Computed values

With PET-OMat-S (machine-learned potential), we obtain for Cr₇V in I4/mmm, #139 a lowest optical phonon frequency at Γ (imaginary shown as negative) of 189.9 1/cm.

With r2SCAN+rVV10, we obtain for GaSb₂Zn in I4̄2d, #122 a mean imaginary part of the interband dielectric function from 800 to 2500 nm of 9.4.

Calculations on LiPbRbS₂ in C2/m, #12 with r2SCAN+rVV10 yield an occupation n_4p per Rb atom of 6.0, a Rb 4p-band center vs. VBM (occupied states) of -10.59 eV, an occupation n_6s per Pb atom of 1.8, a Pb 6s-band center vs. VBM (occupied states) of -6.91 eV, an occupation n_6p per Pb atom of 1.8 and an occupation n_3p per S atom of 5.0.

With r2SCAN, we obtain for Al6PAs5 in P-4m2 (at 3 GPa) a volumetric strain of -3.474 %.

Calculations on Cu₂In₄Sc₃ in C2/m, #12 with r2SCAN yield a Cu atomic magnetic moment μ(Cu) of 0.03 μ_B.

Calculations on CoNi₂Zn₈ in Immm, #71 with r2SCAN yield a Co 3d PDOS at EF (states/eV/Co atom) of 0.49, a Ni 3d PDOS at EF (states/eV/Ni atom) of 0.32 and a Zn 3d PDOS at EF (states/eV/Zn atom) of 0.006.

With HSE06, we obtain for BiLuO₈V₂ in I4̄m2, #119 a calculated minimum vertical gap between the valence and conduction bands of 4.25 eV, a calculated band gap with SOC of 3.86 eV and a calculated smallest direct gap including spin–orbit coupling (SOC) of 3.90 eV.

With LDA, we obtain for the (303̄1) facet of ScSiW in P6̄2m, #189 a surface formation energy of 2.34 J m⁻².